crystal, symmetry, functional, result
RbAgHfTeSeS, "P21/m, #11", r2SCAN+rVV10, Vzz(Se) 9.09 ×10²¹ V/m²; Se-site field-gradient asymmetry parameter 0.94; Vzz(S) -2.15 ×10²¹ V/m²; S-site field-gradient asymmetry parameter 0.80; size of the S NMR quadrupolar coupling CQ 3.62 MHz; highest-frequency S NQR line 1.99 MHz
Ca2NiRh, R3m, r2SCAN+rVV10, Vzz(Ni) -4.06 ×10²¹ V/m²; Ni-site field-gradient asymmetry parameter 0.00; size of the Ni NMR quadrupolar coupling CQ 15.9 MHz; highest-frequency Ni NQR line 7.94 MHz; Vzz(Rh) -0.34 ×10²¹ V/m²; Rh-site field-gradient asymmetry parameter 0.00
CdAl2SiO6, "C2/c, #15", r2SCAN, Vzz(Cd) 9.94 ×10²¹ V/m²; Cd-site field-gradient asymmetry parameter 1; Vzz(Al) -1.31 ×10²¹ V/m²; Al-site field-gradient asymmetry parameter 0.90; size of the Al NMR quadrupolar coupling CQ 4.66 MHz; highest-frequency Al NQR line 1.25 MHz
Ru4Rh4Pt, "I4/mmm, #139", r2SCAN, Vzz(Ru) -0.34 ×10²¹ V/m²; size of the Ru NMR quadrupolar coupling CQ 3.83 MHz; highest-frequency Ru NQR line 1.11 MHz; Vzz(Rh) 1.90 ×10²¹ V/m²; Rh-site field-gradient asymmetry parameter 0.24
K2TiI4Cl2, C2/m, r2SCAN+rVV10, Vzz(Cl) 6.23 ×10²¹ V/m²; Cl-site field-gradient asymmetry parameter 0.01; size of the Cl NMR quadrupolar coupling CQ 12.3 MHz; highest-frequency Cl NQR line 6.16 MHz
K4CeAc3S8, R-3m, r2SCAN+rVV10, Vzz(Ac) 14.8 ×10²¹ V/m²; Ac-site field-gradient asymmetry parameter 0.26
Ag2Cu2Cl5, "P21/m, #11", r2SCAN+U+rVV10, Vzz(Cu) -3.77 ×10²¹ V/m²; Cu-site field-gradient asymmetry parameter 0.82; size of the Cu NMR quadrupolar coupling CQ 20.1 MHz; highest-frequency Cu NQR line 11.1 MHz
Ba3TaAs3O, "Pnma, #62", r2SCAN+rVV10, Vzz(Ta) 10.1 ×10²¹ V/m²; Ta-site field-gradient asymmetry parameter 0.62; size of the Ta NMR quadrupolar coupling CQ 777 MHz; highest-frequency Ta NQR line 160 MHz; Vzz(O) 0.37 ×10²¹ V/m²; O-site field-gradient asymmetry parameter 0.30
Zn3GaAl, C2/m, r2SCAN, Vzz(Ga) -7.28 ×10²¹ V/m²; Ga-site field-gradient asymmetry parameter 0.15; size of the Ga NMR quadrupolar coupling CQ 30.1 MHz; highest-frequency Ga NQR line 15.1 MHz; Vzz(Al) -1.12 ×10²¹ V/m²; Al-site field-gradient asymmetry parameter 0.72
Pd8ZnAs2, "Cm, #8", r2SCAN, Vzz(Zn) 4.72 ×10²¹ V/m²; Zn-site field-gradient asymmetry parameter 0.15; size of the Zn NMR quadrupolar coupling CQ 13.9 MHz; highest-frequency Zn NQR line 4.16 MHz; Vzz(As) -4.30 ×10²¹ V/m²; As-site field-gradient asymmetry parameter 0.80
Cu2CoGa, "P4/mmm, #123", r2SCAN, Vzz(Cu) -3.94 ×10²¹ V/m²; Cu-site field-gradient asymmetry parameter 0.66; size of the Cu NMR quadrupolar coupling CQ 20.9 MHz; highest-frequency Cu NQR line 11.2 MHz; Vzz(Co) -3.02 ×10²¹ V/m²; Co-site field-gradient asymmetry parameter 0.00
CoSbS, "Pca21, #29", r2SCAN, Vzz(Co) -3.53 ×10²¹ V/m²; Co-site field-gradient asymmetry parameter 0.36; size of the Co NMR quadrupolar coupling CQ 35.8 MHz; highest-frequency Co NQR line 7.58 MHz; Vzz(Sb) 36.9 ×10²¹ V/m²; Sb-site field-gradient asymmetry parameter 0.06
ZrW2Mn9, R-3m, r2SCAN, Vzz(Zr) -3.28 ×10²¹ V/m²; Zr-site field-gradient asymmetry parameter 0.38; size of the Zr NMR quadrupolar coupling CQ 13.9 MHz; highest-frequency Zr NQR line 4.07 MHz; Vzz(W) 2.78 ×10²¹ V/m²; W-site field-gradient asymmetry parameter 0.20
SrCuTaS4, "P21/m, #11", r2SCAN+rVV10, Vzz(Sr) -3.25 ×10²¹ V/m²; Sr-site field-gradient asymmetry parameter 0.78; size of the Sr NMR quadrupolar coupling CQ 24.0 MHz; highest-frequency Sr NQR line 3.79 MHz; Vzz(Cu) 3.14 ×10²¹ V/m²; Cu-site field-gradient asymmetry parameter 0.61
CaYAgTe3, "C2/m, #12", r2SCAN+rVV10, Vzz(Ag) 2.75 ×10²¹ V/m²; Ag-site field-gradient asymmetry parameter 0.83; Vzz(Ca) -1.31 ×10²¹ V/m²; Ca-site field-gradient asymmetry parameter 0.39; size of the Ca NMR quadrupolar coupling CQ 1.30 MHz; highest-frequency Ca NQR line 0.274 MHz
Ba2PbB6O12, "R-3c, #167", r2SCAN, Vzz(B) 2.56 ×10²¹ V/m²; B-site field-gradient asymmetry parameter 0.62; size of the B NMR quadrupolar coupling CQ 2.51 MHz; highest-frequency B NQR line 1.33 MHz
Sc2IrCuGa4, "Amm2, #38", r2SCAN, Vzz(Cu) 2.96 ×10²¹ V/m²; Cu-site field-gradient asymmetry parameter 0.34; size of the Cu NMR quadrupolar coupling CQ 15.7 MHz; highest-frequency Cu NQR line 8.02 MHz
PbInCl3, "R-3, #148", r2SCAN+rVV10, Vzz(Pb) -5.80 ×10²¹ V/m²; Pb-site field-gradient asymmetry parameter 0.00; Vzz(In) -2.70 ×10²¹ V/m²; In-site field-gradient asymmetry parameter 0.00; size of the In NMR quadrupolar coupling CQ 50.4 MHz; highest-frequency In NQR line 8.40 MHz
MnPdCu2, P4/mmm, r2SCAN, Vzz(Mn) 2.40 ×10²¹ V/m²; Mn-site field-gradient asymmetry parameter 0.00; size of the Mn NMR quadrupolar coupling CQ 19.1 MHz; highest-frequency Mn NQR line 5.74 MHz; Vzz(Pd) -1.53 ×10²¹ V/m²; Pd-site field-gradient asymmetry parameter 0.00
Fr2AuAs, Cmcm, r2SCAN+rVV10, Vzz(Fr) -16.2 ×10²¹ V/m²; Fr-site field-gradient asymmetry parameter 0.41; Vzz(As) -9.76 ×10²¹ V/m²; As-site field-gradient asymmetry parameter 0.19; size of the As NMR quadrupolar coupling CQ 73.4 MHz; highest-frequency As NQR line 36.9 MHz
Sr2InTaO6, I4/m, r2SCAN, Vzz(Sr) -6.69 ×10²¹ V/m²; Sr-site field-gradient asymmetry parameter 0.00; size of the Sr NMR quadrupolar coupling CQ 49.4 MHz; highest-frequency Sr NQR line 8.23 MHz; Vzz(In) 0.30 ×10²¹ V/m²; In-site field-gradient asymmetry parameter 0.00
Fr2SnTe2Se, "C2/m, #12", r2SCAN+rVV10, Vzz(Sn) -12.0 ×10²¹ V/m²; Sn-site field-gradient asymmetry parameter 0.78; Vzz(Se) -30.9 ×10²¹ V/m²; Se-site field-gradient asymmetry parameter 0.34
Sr2Rh3Ga5, "Ibam, #72", r2SCAN, Vzz(Sr) 1.59 ×10²¹ V/m²; Sr-site field-gradient asymmetry parameter 0.51; size of the Sr NMR quadrupolar coupling CQ 11.7 MHz; highest-frequency Sr NQR line 1.91 MHz
Ru2GaB2, "I4/mmm, #139", r2SCAN, Vzz(Ru) -7.40 ×10²¹ V/m²; Ru-site field-gradient asymmetry parameter 0.00; size of the Ru NMR quadrupolar coupling CQ 82.3 MHz; highest-frequency Ru NQR line 24.7 MHz; Vzz(Ga) 0.28 ×10²¹ V/m²; Ga-site field-gradient asymmetry parameter 0.00
Rh2ZrIn, "I4/mmm, #139", r2SCAN, Vzz(In) -0.71 ×10²¹ V/m²; In-site field-gradient asymmetry parameter 0.00; size of the In NMR quadrupolar coupling CQ 13.2 MHz; highest-frequency In NQR line 2.19 MHz
PdPt3Cu2, "Fddd, #70", r2SCAN, Vzz(Pd) 1.50 ×10²¹ V/m²; size of the Pd NMR quadrupolar coupling CQ 24.0 MHz; highest-frequency Pd NQR line 6.54 MHz; Vzz(Cu) -0.85 ×10²¹ V/m²; Cu-site field-gradient asymmetry parameter 0.89
ScVAl, "Imma, #74", r2SCAN, Vzz(Sc) -1.82 ×10²¹ V/m²; Sc-site field-gradient asymmetry parameter 0.12; size of the Sc NMR quadrupolar coupling CQ 9.66 MHz; highest-frequency Sc NQR line 2.07 MHz; Vzz(V) 2.44 ×10²¹ V/m²; V-site field-gradient asymmetry parameter 0.93
Mg2NbPt3Bi3, "Cc, #9", r2SCAN, Vzz(Nb) -0.73 ×10²¹ V/m²; Nb-site field-gradient asymmetry parameter 0.50; size of the Nb NMR quadrupolar coupling CQ 5.67 MHz; highest-frequency Nb NQR line 0.925 MHz
Ca3Rh2Pd2As4, P-3m1, r2SCAN, Vzz(Rh) 1.47 ×10²¹ V/m²; Rh-site field-gradient asymmetry parameter 0.00
Li5SnAs3, "C2/c, #15", r2SCAN, Vzz(Sn) -13.5 ×10²¹ V/m²; Sn-site field-gradient asymmetry parameter 0.89
LaCuGa2, Cmcm, r2SCAN, Vzz(La) 4.35 ×10²¹ V/m²; La-site field-gradient asymmetry parameter 0.80; size of the La NMR quadrupolar coupling CQ 21.7 MHz; highest-frequency La NQR line 4.32 MHz; Vzz(Cu) -1.13 ×10²¹ V/m²; Cu-site field-gradient asymmetry parameter 0.52
bobjonesite (VO(SO4)·3H2O), -, r2SCAN+U+rVV10, Vzz(V) 1.63 ×10²¹ V/m²; V-site field-gradient asymmetry parameter 0.05; size of the V NMR quadrupolar coupling CQ 2.05 MHz; highest-frequency V NQR line 0.440 MHz; Vzz(S) 1.50 ×10²¹ V/m²; S-site field-gradient asymmetry parameter 0.69